First-principles data

Our DFT code (LDA) gives Ga-containing Si(001) at +3.5% strain in equilibrium with a reservoir of Sb at Δμ = −0.44 eV an E_surf of 0.865 J/m^2, a Δμ at which the surface clears of -0.960 eV, a mean surface stress ⟨f⟩ of 0.400 N/m, an absolute chemical potential offset from the nearest phase boundary of 0.47 eV and a ΔE (segregation) of -0.497 eV.
VASP (PBE) gives Si in Ge(001) at −2% strain under Sb at Δμ = −0.12 eV an E_surf of 0.322 J/m^2, a Δμ at which the surface clears of -0.616 eV, an absolute chemical potential offset from the nearest phase boundary of 0.50 eV and a ΔE (segregation) of 0.0524 eV.
r²SCAN, for its lowest face predicts that hexagonal La-Ni-Ga compound LaNi4Ga in P-6m2 has a surface energy γ of 1.60 J/m^2 and an electron work function of 3.78 eV.